compound & space group & case & method & result \\
\hline
Li$_6$Ti$_2$O$_7$ & No. 2 & - & r2SCAN & avg. Bader charge (Li) 0.89 e; avg. Bader charge (Ti) 2.30 e; avg. Bader charge (O) -1.42 e \\
TaVGeC & No. 186 & - & r2SCAN & atomic volume 13.0 A^3/atom \\
hexagonal SrAl$_2$O$_4$ & No. 173 & electrons & r²SCAN+SOC & thermopower S with 1e+18 carriers/cm³ at 600 K -476 uV/K; thermopower S with 1e+19 carriers/cm³ at 600 K -281 uV/K; thermopower S with 1e+20 carriers/cm³ at 600 K -111 uV/K \\
Rb$_3$ScAs$_2$ & No. 72 & - & r²SCAN+rVV10 shifted to the HSE06 gap & RI at 589 nm (along a) 2.91; refractive index at 589 nm for light polarized along b 2.83; c-axis refractive index at 589 nm 3.25 \\
Ca$_3$Cr$_3$N$_5$ & No. 2 & - & r2SCAN & shear modulus G 43.6 GPa; Young's modulus (Y) 116 GPa; ν 0.33; mass density 3.93 g/cm3; B 111 GPa; elastic anisotropy index Aᵁ 2.0 \\
D019 Fe$_3$Sn & No. 194 & - & r2SCAN & shear modulus G 51 GPa; Young's modulus (Y) 134 GPa \\
Mg$_6$Ir & No. 63 & - & r2SCAN & absorptive part of the interband relative permittivity at 3 eV 9.6; absorptive part of the interband relative permittivity at 5 eV 2.7 \\
KBaMoF$_6$ & No. 163 & - & r²SCAN+U & density of states effective mass for electrons 0.61 m₀; N$_C$ (300 K) 1.2e+19 cm⁻³; ΔE to next CB (same spin) 0.17 eV; separation between the spin-up and spin-down conduction band minima 0.00 eV; density of states effective mass of holes 18 m₀; N$_V$ (300 K) 1.8e+21 cm⁻³ \\